CuGeSnTe3 (space group P21/m) by r2SCAN+rVV10 → field gradient Vzz (Ge) -2.86 ×10²¹ V/m², field gradient's asymmetry (Ge) 0.14, quadrupole coupling size (Ge) 13.5 MHz, highest NQR line (Ge) 2.25 MHz
BaCaAu10 (space group Pmmm) by DFT-r2SCAN → field gradient Vzz (Ba) 9.05 ×10²¹ V/m², field gradient's asymmetry (Ba) 0.19, quadrupole coupling size (Ba) 51.6 MHz, highest NQR line (Ba) 26.0 MHz, field gradient Vzz (Ca) 2.92 ×10²¹ V/m², field gradient's asymmetry (Ca) 0.12
C28H30N4O2S2 (space group P-1) by r2SCAN+rVV10 → field gradient Vzz (O) -13.3 ×10²¹ V/m², field gradient's asymmetry (O) 0.56, quadrupole coupling size (O) 8.24 MHz, highest NQR line (O) 2.35 MHz, field gradient Vzz (S) -21.4 ×10²¹ V/m², field gradient's asymmetry (S) 0.63
Au2Ga3Hf2IrZr (space group Amm2) by DFT-r2SCAN → field gradient Vzz (Hf) -11.6 ×10²¹ V/m², quadrupole coupling size (Hf) 943 MHz, highest NQR line (Hf) 201 MHz, field gradient Vzz (Zr) -5.05 ×10²¹ V/m², field gradient's asymmetry (Zr) 0.40
Cs6P4Re (space group P63mc) by r2SCAN+rVV10 → field gradient Vzz (Re) -1.04 ×10²¹ V/m², field gradient's asymmetry (Re) 0.00, quadrupole coupling size (Re) 49.0 MHz, highest NQR line (Re) 14.7 MHz
Br6NaTl2V (space group R-3) by r2SCAN+U+rVV10 → field gradient Vzz (Na) 0.21 ×10²¹ V/m², field gradient's asymmetry (Na) 0.00, quadrupole coupling size (Na) 0.535 MHz, highest NQR line (Na) 0.268 MHz, field gradient Vzz (Tl) 6.18 ×10²¹ V/m², field gradient's asymmetry (Tl) 0.00
AcO4V (space group I41/amd) by DFT-r2SCAN → field gradient Vzz (Ac) -4.66 ×10²¹ V/m², field gradient's asymmetry (Ac) 0.00, field gradient Vzz (V) -4.52 ×10²¹ V/m², field gradient's asymmetry (V) 0.00, quadrupole coupling size (V) 5.69 MHz, highest NQR line (V) 1.22 MHz
MoNb3Te8 (space group Pm) by r2SCAN+rVV10 → field gradient Vzz (Mo) -7.41 ×10²¹ V/m², field gradient's asymmetry (Mo) 0.21, quadrupole coupling size (Mo) 3.94 MHz, highest NQR line (Mo) 1.17 MHz